{"compound": "Ra₂MgSb₂", "space_group": "Ibam, #72", "method": "r2SCAN+rVV10", "field gradient Vzz (Ra) [×10²¹ V/m²]": -8.00, "field gradient's asymmetry (Ra)": 0.04, "field gradient Vzz (Mg) [×10²¹ V/m²]": -0.156, "field gradient's asymmetry (Mg)": 0.51, "quadrupole coupling size (Mg) [MHz]": 0.748, "highest NQR line (Mg) [MHz]": 0.214}
{"compound": "Ba₃Zn₂Bi₄", "space_group": "C2/m, #12", "method": "r2SCAN+rVV10", "field gradient Vzz (Zn) [×10²¹ V/m²]": 1.08, "field gradient's asymmetry (Zn)": 0.55, "quadrupole coupling size (Zn) [MHz]": 3.20, "highest NQR line (Zn) [MHz]": 0.911}
{"compound": "C20H28N6O6S2", "space_group": "P-1", "method": "r2SCAN+rVV10", "field gradient Vzz (S) [×10²¹ V/m²]": -1.40, "field gradient's asymmetry (S)": 0.20, "quadrupole coupling size (S) [MHz]": 2.35, "highest NQR line (S) [MHz]": 1.18}
{"compound": "Ti₃Pd₂Al", "space_group": "Cmmm, #65", "method": "r2SCAN", "field gradient Vzz (Pd) [×10²¹ V/m²]": -4.65, "field gradient's asymmetry (Pd)": 0.43, "quadrupole coupling size (Pd) [MHz]": 74.3, "highest NQR line (Pd) [MHz]": 21.6, "field gradient Vzz (Al) [×10²¹ V/m²]": -1.67, "field gradient's asymmetry (Al)": 0.04}